DFT results

At the r²SCAN level, TcBaO4 in I4_1/a shows an average Bader volume of Ba of 23.8 Å^3, an average Bader volume of Tc of 11.6 Å^3 and an average Bader volume of O of 16.3 Å^3.
According to r²SCAN+rVV10, Pa3CeSe8 in R-3m has an average Bader volume of Ce of 20.7 Å^3, an average Bader volume of Pa of 20.5 Å^3 and an average Bader volume of Se of 30.1 Å^3.
According to r²SCAN, Co3Mn in Fm-3m has an average Bader volume of Mn of 10.6 Å^3 and an average Bader volume of Co of 11.8 Å^3.
According to r²SCAN, PdCr3B3 in Cmcm has an average Bader volume of Cr of 9.6 Å^3, an average Bader volume of Pd of 15.2 Å^3 and an average Bader volume of B of 8.7 Å^3.
At the r²SCAN+rVV10 level, Bi12Rh4Sr in Im-3 shows an average Bader volume of Sr of 21.0 Å^3, an average Bader volume of Rh of 20.6 Å^3 and an average Bader volume of Bi of 29.9 Å^3.
At the r²SCAN level, GaCr2V in Ama2 shows an average Bader volume of V of 12.2 Å^3, an average Bader volume of Cr of 13.3 Å^3 and an average Bader volume of Ga of 17.2 Å^3.
At the r²SCAN+rVV10 level, PuGeI6 in C2/m shows an average Bader volume of Pu of 21.1 Å^3, an average Bader volume of Ge of 18.9 Å^3 and an average Bader volume of I of 46.7 Å^3.
At the r²SCAN level, InAg5Y6 in Cmmm shows an average Bader volume of Y of 17.4 Å^3, an average Bader volume of Ag of 30.8 Å^3 and an average Bader volume of In of 34.1 Å^3.
According to r²SCAN, PaLa6O12 in R-3 has an average Bader volume of La of 19.0 Å^3, an average Bader volume of Pa of 16.5 Å^3 and an average Bader volume of O of 15.8 Å^3.
According to r²SCAN, CuBaP in P6_3/mmc has an average Bader volume of Ba of 25.9 Å^3, an average Bader volume of Cu of 17.1 Å^3 and an average Bader volume of P of 26.9 Å^3.
At the r²SCAN level, RuLu2B6 in Pbam shows an average Bader volume of Lu of 11.9 Å^3, an average Bader volume of Ru of 14.3 Å^3 and an average Bader volume of B of 8.9 Å^3.
According to r²SCAN, GaZn2AuBa in Imm2 has an average Bader volume of Ba of 26.0 Å^3, an average Bader volume of Au of 26.6 Å^3, an average Bader volume of Zn of 19.4 Å^3 and an average Bader volume of Ga of 20.8 Å^3.
At the r²SCAN level, AlAg2Sr in P6_3/mmc shows an average Bader volume of Sr of 21.6 Å^3, an average Bader volume of Ag of 29.0 Å^3 and an average Bader volume of Al of 18.9 Å^3.
According to r²SCAN, HgCu2SiTe2S2 in C2 has an average Bader volume of Cu of 15.4 Å^3, an average Bader volume of Hg of 26.1 Å^3, an average Bader volume of Si of 11.4 Å^3, an average Bader volume of Te of 33.7 Å^3 and an average Bader volume of S of 25.4 Å^3.
At the r²SCAN level, ZnRh4Fe3 in Pmmm shows an average Bader volume of Fe of 10.2 Å^3, an average Bader volume of Rh of 16.5 Å^3 and an average Bader volume of Zn of 10.7 Å^3.
According to r²SCAN+rVV10, lithium yttrium iodide in C2 has an average Bader volume of Li of 4.2 Å^3, an average Bader volume of Y of 15.7 Å^3 and an average Bader volume of I of 49.8 Å^3.
At the r²SCAN level, ScYNa2O4 in P2/m shows an average Bader volume of Na of 8.2 Å^3, an average Bader volume of Y of 12.1 Å^3, an average Bader volume of Sc of 8.7 Å^3 and an average Bader volume of O of 16.1 Å^3.
At the r²SCAN level, Ga11Ca3 in Immm shows an average Bader volume of Ca of 14.1 Å^3 and an average Bader volume of Ga of 21.1 Å^3.
According to r²SCAN+rVV10, BiCe3Rb4Te8 in R-3m has an average Bader volume of Rb of 30.2 Å^3, an average Bader volume of Ce of 23.1 Å^3, an average Bader volume of Bi of 27.1 Å^3 and an average Bader volume of Te of 51.7 Å^3.
According to r²SCAN, Mo6V2Ta in P-1 has an average Bader volume of Ta of 16.0 Å^3, an average Bader volume of V of 11.7 Å^3 and an average Bader volume of Mo of 16.4 Å^3.
According to r²SCAN, CoMnP6 in C2/m has an average Bader volume of Mn of 10.2 Å^3, an average Bader volume of Co of 10.4 Å^3 and an average Bader volume of P of 16.5 Å^3.
According to r²SCAN+rVV10, C8H6ClN3O in P-1 has an average Bader volume of C of 9.2 Å^3, an average Bader volume of H of 5.1 Å^3, an average Bader volume of O of 18.3 Å^3, an average Bader volume of N of 12.8 Å^3 and an average Bader volume of Cl of 31.2 Å^3.
At the r²SCAN level, GaHgTi4N2 in P-6m2 shows an average Bader volume of Ti of 9.9 Å^3, an average Bader volume of Hg of 24.2 Å^3, an average Bader volume of Ga of 21.2 Å^3 and an average Bader volume of N of 11.6 Å^3.
At the r²SCAN+U level, Mn(HSO4)2 in P21/c shows an average Bader volume of Mn of 10.0 Å^3, an average Bader volume of H of 1.7 Å^3, an average Bader volume of S of 3.5 Å^3 and an average Bader volume of O of 16.7 Å^3.